Calculated properties

When monoclinic calcium metaborate dihydrate (C2/c) is calculated with DFT (r2SCAN), the quadrupole coupling size (B) is 0.356 MHz and the highest NQR line (B) is 0.190 MHz.
When hexagonal CsPbSb (P6₃mc) is calculated with DFT (PBEsol), the formation energy is -0.32 eV per atom.
We ran DFT (PBEsol) on Li6TeO6 (R-3) (remark: doubtful) and found that its lowest optical phonon at the zone centre (negative if imaginary) is -71.96 cm⁻¹, its mean electronic relative permittivity is 2.885, its long-wavelength refractive index (mean over directions) is 1.699 and its birefringence (extraordinary less ordinary index) is -0.024.
When the (111) face of cubic ZnMn₂S₄ (Fd3̄m) (terminated by Zn over 3 S) is calculated with DFT (r2SCAN), the work function is 5.75 eV.
When rhombohedral B₆Si (R3̄m) is calculated with DFT (r2SCAN), the density is 2.361 g/cm³, the mean distance to the nearest neighbour is 1.785 Å, the lattice constant a is 6.171 Å, the lattice constant c is 11.90 Å and the mean distance from the Si site to its 3 nearest neighbours is 1.951 Å. Experimentally, B6Si (orthorhombic, Pnnm) has a density of 2.47 g/cm³.
We ran DFT (r2SCAN) on hexagonal HoPt₂In (P6₃/mmc) and found that its elastic constant (C11) is 199 GPa, its elastic constant (C12) is 137 GPa, its elastic constant (C13) is 101 GPa, its elastic constant (C33) is 182 GPa and its elastic constant (C44) is 46.1 GPa.
When triclinic C₂₀H₂₀N₆O₈Zn (P1̄) is calculated with r2SCAN+rVV10, the gap slope with pressure is -73.9 meV/GPa, the calculated gap slope with log volume is 1.49 eV and the hydrostatic bulk modulus is 20.1 GPa.
When tetragonal Tl₄HgCl₄ (I4/m) is calculated with r2SCAN+rVV10, the mean electron effective mass is 0.82 electron masses.
When triclinic C₂₄H₄₀O₆ (P1̄) is calculated with r2SCAN+rVV10, the volume is 8.2 Å³ per atom.
We ran DFT (r2SCAN) on tetragonal LaPd₂AlSn (P4/nmm) and found that its resistivity times mean free path along worst axis is 46.3 ×10⁻¹⁶ Ω m².
When orthorhombic Y₂FeSn₄ (Amm2) is calculated with DFT (r2SCAN), the formation energy is -0.43 eV per atom.
When Cr3Ir (Pm-3n) is calculated with DFT (r2SCAN), the formation energy is -0.04 eV per atom.